## TiMnIrAl [#119]
DFT (r2SCAN) results
main component Vzz of the EFG tensor at Ti: 0.40 ×10²¹ V/m²
ηQ(Ti): 0.96
absolute value of the nuclear quadrupole coupling constant of titanium: 2.39 MHz
max. NQR freq. (Ti): 0.462 MHz
ηQ(Mn): 0.00

## Ca5Cu [P4/mmm]
DFT (r2SCAN) results
main component Vzz of the EFG tensor at Cu: 0.23 ×10²¹ V/m²
ηQ(Cu): 0.00
absolute value of the nuclear quadrupole coupling constant of copper: 1.25 MHz
max. NQR freq. (Cu): 0.623 MHz

## Mg3GaSn2 [#15]
DFT (r2SCAN) results
main component Vzz of the EFG tensor at Ga: 4.22 ×10²¹ V/m²
ηQ(Ga): 0.17
absolute value of the nuclear quadrupole coupling constant of gallium: 17.4 MHz
max. NQR freq. (Ga): 8.76 MHz
main component Vzz of the EFG tensor at Sn: 13.2 ×10²¹ V/m²
ηQ(Sn): 0.28

## C26H40FeN2O2 [P-1]
r2SCAN+rVV10 results
main component Vzz of the EFG tensor at N: -9.10 ×10²¹ V/m²
ηQ(N): 0.05
absolute value of the nuclear quadrupole coupling constant of nitrogen: 4.50 MHz
max. NQR freq. (N): 3.42 MHz
main component Vzz of the EFG tensor at Fe: 12.7 ×10²¹ V/m²
ηQ(Fe): 0.04

## W3MoS8 [P-6m2]
r2SCAN+rVV10 results
main component Vzz of the EFG tensor at Mo: -7.79 ×10²¹ V/m²
ηQ(Mo): 0.00
absolute value of the nuclear quadrupole coupling constant of molybdenum: 4.15 MHz
max. NQR freq. (Mo): 1.24 MHz

## Mg4Pd2Pt [R-3m]
DFT (r2SCAN) results
main component Vzz of the EFG tensor at Pd: 1.03 ×10²¹ V/m²
ηQ(Pd): 0.00
absolute value of the nuclear quadrupole coupling constant of palladium: 16.4 MHz
max. NQR freq. (Pd): 4.92 MHz

## marcasite-type CrSb2
DFT (r2SCAN) results
main component Vzz of the EFG tensor at Cr: -2.64 ×10²¹ V/m²
ηQ(Cr): 0.22
absolute value of the nuclear quadrupole coupling constant of chromium: 9.58 MHz
max. NQR freq. (Cr): 4.83 MHz
main component Vzz of the EFG tensor at Sb: -28.7 ×10²¹ V/m²
ηQ(Sb): 0.04

## Co2Ni13 [#2]
DFT (r2SCAN) results
main component Vzz of the EFG tensor at Co: -1.45 ×10²¹ V/m²
ηQ(Co): 0.62
absolute value of the nuclear quadrupole coupling constant of cobalt: 14.7 MHz
max. NQR freq. (Co): 3.02 MHz